DFT results

Calculations on ZrV2S4Se2 in P-3m1 with r2SCAN+rVV10 (remark: without LO-TO splitting) yield a highest optical phonon frequency at Γ of 382 cm-1. With r2SCAN meta-GGA, we obtain for CrNi4Zn3 in P4/mmm a worst-axis ρ0λ of 20.7 ×10⁻¹⁶ Ω m². Calculations on 121Sb Mössbauer spectroscopy of elemental antimony in Pmma with r2SCAN+rVV10 yield a site-averaged isomer shift δIS (rel. to InSb) of -2.59 mm/s. Calculations on Ba2AgLiTe2F2 in P-4m2 with GW (G0W0 from HSE06) yield an absorption edge at α = 10 μm⁻¹ of 4.159 eV, a reflectance R at λ = 589 nm of 15.30 %, a refractive index at 589 nm of 2.285, a k at 589 nm of 0.000, a refractive index at 193 nm of 2.043 and a k at 193 nm of 2.153. Calculations on sulfurous dichloride in P2_1/m (1 GPa) with r2SCAN+D3(BJ) yield a softest optical mode frequency at q = 0 (negative if unstable) of 50.76 cm-1. Calculations on Pb2MgSi2O7 in P-42_1m with r2SCAN meta-GGA yield a bulk elastic modulus of 81 GPa. With r2SCAN with HSE06 band edges, we obtain for F on O's site in wollastonite (CaSiO3) in P-1 (site 2i at 0.24 0.63 0.52) a (1+/1−) level relative to the valence band maximum of 4.85 eV and a (1+/1−) level's depth below the conduction band minimum of 1.81 eV. With r2SCAN+rVV10, we obtain for NaCd2AlTe4 in Pmn2_1 a modulus of elasticity in shear of 10 GPa and a Young's modulus of 27 GPa. With HSE06 hybrid DFT, we obtain for CeYBr6 in C2/m a calculated band-gap energy of 4.29 eV. Calculations on HfPt3B in Pm-3m with DFT (PBEsol) yield a mean density of states in a window of roughly ±0.2 eV centred on EF of 0.768 states/eV per atom. Calculations on holes in YBiTeO6 in P-31c with HSE06 + spin-orbit coupling yield a maximum PF/τ at 300 K with a Seebeck coefficient of at least 100 μV/K in magnitude of 2.9 ×10¹⁰ W/(m K² s). With r2SCAN+rVV10, we obtain for the 119Sn Mössbauer spectrum of Y6Sn2SbSe3 in C2/m a δIS (Sn, rel. to CaSnO3 or SnO2) of 1.88 mm/s and a quadrupole splitting ΔEQ of Sn of -0.03 mm/s. With r2SCAN meta-GGA, we obtain for ScNiPtIn in F-43m a mean Bader charge on scandium atoms of 1.62 e, a mean Bader charge on nickel atoms of -0.46 e, a mean Bader charge on platinum atoms of -1.57 e and a mean Bader charge on indium atoms of 0.42 e. With r2SCAN+rVV10, we obtain for KSrCdBr5 in C2/c a calculated band-gap energy of 3.86 eV. With r2SCAN meta-GGA, we obtain for Rh3Zn2Sn in P4/mmm a modulus of elasticity in shear of 79.1 GPa, a Young's modulus of 208 GPa, a Poisson coefficient of 0.32, a mass density of 10.7 g/cm3, a modulus of hydrostatic compression of 188 GPa and an A^U of 0.22. With r2SCAN meta-GGA, we obtain for Sc5Sb4Te in I4/m a (1/ρ)(dρ/dT) at 300 K of 0.37 % per K, a 77 K resistivity of 2.6 μΩ cm, an electrical resistivity ρ at 300 K of a 8 nm wire oriented along the most favourable of the three axes of 38 μΩ cm, a current-weighted carrier mean free path ℓ (300 K) of 15 nm, a Drude relaxation time at 300 K of 25 fs and an electronic heat conductivity λe at 300 K by the Wiedemann–Franz–Lorenz law of 37 W/m·K.